Computed values

r²SCAN+rVV10 run on MnCd₄S₅ (space group #160) finished: me* = 0.20 m_0
r2SCAN run on Ga₄Zn₂La₃ (space group #12) finished: R at λ = 450 nm = 47 %, R at λ = 550 nm = 46 %, R at λ = 633 nm = 46 %, R at λ = 650 nm = 45 %
r2SCAN run on cinnabar (HgS) (space group #154), sulfur 2p core state, reference: 2H-TaS2, in space group 194 finished: EB measured from E_VBM = 160.84 eV, core-level ΔEb = 0.03 eV, initial-state shift = -0.19 eV, final-state relaxation component of ΔBE = 0.23 eV
r2SCAN run on SnPd₃Mn (space group #15) finished: maximum local spin magnetic moment μ_spin within a sphere = 4.16 Bohr magnetons
r2SCAN run on Sc2Mg3Ag4 (space group P-3m1) finished: atomic volume = 19 Å^3/atom
r2SCAN run on RhBaK₂O₄ (space group #119) finished: effective mass of conduction electrons within the a–b plane = 4.6 m_0, me*[001] = 7.8 m_0
r2SCAN run on BaPd4In2Sn (space group R-3m) finished: ε1 at 633 nm = -6.7, absorptive part ε2 of the complex permittivity for 633 nm light = 9.6
r²SCAN+rVV10 run on NbZr₂Te₆ (space group #12) finished: elastic modulus c46 = 10.3 GPa